Computed values

Within DFT (LDA), CaCrS2 in #129 is found to have a unit cell volume (8 atoms) of 151.1 Å³ and a volume per atom of 18.88 Å³.
Within N12, Li2BaSrP2 in P-3m1 is found to have a conventional cell volume of 136.3 Å³ and a number of atoms in the cell of 6.
HfZr3Se4S4 in C2 was studied in GFN1-xTB (tight binding), where its cell volume V (24 atoms) equals 599.7 Å³.
Within PBEsol+D3(BJ)-ATM, 1T-titanium ditelluride in #164 is found to have a volume of the conventional unit cell (Z = 1) of 71.18 Å³.
Ni7PdCu4Sn4 in #47 was studied in MACE-MPA-0 (machine-learned potential), where its conventional cell volume (Z = 1) equals 218.6 Å³ and its volume per atom equals 13.66 Å³.
Within DFT (r2SCAN), Ba3Fe2GeO9 in #164 is found to have a unit cell volume (Z = 1) of 182.9 Å³ and a volume per atom of 12.19 Å³.
Within PET-MAD-S 1.6 (machine-learned potential), ordered TiW0.5Mo0.5C2 in #10 is found to have a unit cell volume of 81.68 Å³, a number of atoms in the cell of 8 and a volume per atom of 10.21 Å³.
Within r²SCAN+U, TiTcO4 in #13 is found to have a unit cell volume (12 atoms) of 127.3 Å³.
Within hybrid DFT (HSE06), GeCu3 in P63/mmc is found to have a unit cell volume of 102.1 Å³ and a number of atoms in the cell of 8.
Ba2ZrTiO6 in #99 was studied in MACE-MPA-0 (machine-learned potential), where its unit cell volume equals 143.1 Å³ and its number of formula units Z equals 1.
Within DFT (PBEsol), MgTiN2 in Pnma is found to have a conventional cell volume of 181.6 Å³ and a number of atoms in the cell of 16.
K3GaP2 in #15 was studied in DFT (r2SCAN), where its cell volume equals 882.6 Å³ and its number of atoms in the cell equals 24.
CrPt4 in P-1 was studied in MACE-MPA-0 (machine-learned potential), where its unit cell volume (5 atoms) equals 75.72 Å³ and its volume per atom equals 15.14 Å³.
LaSc3InN5 in #99 was studied in DFT (r2SCAN), where its unit cell volume (Z = 1) equals 146.8 Å³.
CuNiO2 in Cmcm was studied in DFT (r2SCAN), where its unit-cell volume (Z = 4) equals 153.3 Å³.
cobalt monogermanide in #191 was studied in HSEsol, where its conventional cell volume equals 77.52 Å³ and its number of formula units Z equals 3.
Ta5Co in #10 was studied in DFT (r2SCAN), where its volume of the unit cell equals 101.0 Å³ and its number of formula units Z equals 1.
NaGaS2 in #164 was studied in DFT (r2SCAN), where its cell volume (Z = 1) equals 73.95 Å³.
Within OFR2, B2 AuMg is found to have a unit cell volume of 34.23 Å³ and a number of formula units Z of 1.
Within PET-OMat-S (machine-learned potential), CaRuFeGe2 in #119 is found to have a unit cell volume (10 atoms) of 176.9 Å³.
Cd2ZnS2Te in #156 was studied in DFT (r2SCAN), where its volume of the conventional unit cell (Z = 1) equals 158.4 Å³.
Within AM05, ZnIn2 in Fm-3m is found to have a cell volume V (12 atoms) of 276.3 Å³.
MgSn3S2Se2 in #166 was studied in SevenNet-l3i5 (machine-learned potential), where its unit-cell volume (hexagonal axes, Z = 3) equals 586.4 Å³.
B2 HfRu in #221 was studied in PET-OMATPES (a learned potential that was trained on r²SCAN), at its own relaxed structure and not DFT's, where its unit cell volume (Z = 1) equals 33.52 Å³.
Within DFT (PBE), stannite-type Ag2ZnGeS4 is found to have a cell volume V (16 atoms) of 352.8 Å³.
CuZn in #65 was studied in DFT (r2SCAN), where its cell volume (Z = 6) equals 149.3 Å³.
Within DFT (r2SCAN), Ra2Hf6N9 in #14 is found to have a unit cell volume (Z = 2) of 521.9 Å³.
Ti3O4 in #136 was studied in r²SCAN+U, where its unit-cell volume (Z = 4) equals 300.7 Å³ and its volume per atom equals 10.74 Å³.
Within DFT (r2SCAN), Pb4SnF10 in #166 is found to have a volume of the unit cell (hexagonal axes, 45 atoms) of 770.8 Å³ and a volume per atom of 17.13 Å³.
(POCl3)(Cl2) in #160 was studied in r²SCAN+D4, where its unit cell volume (hexagonal axes, Z = 3) equals 556.7 Å³.
LiNi2P2 in I4/mmm was studied in hybrid DFT (HSE06), where its volume of the conventional unit cell equals 126.6 Å³ and its number of atoms in the cell equals 10.
ordered CaSe0.25Te0.75 in #65 was studied in SevenNet-l3i5 (machine-learned potential), where its volume of the unit cell (16 atoms) equals 498.1 Å³ and its volume per atom equals 31.13 Å³.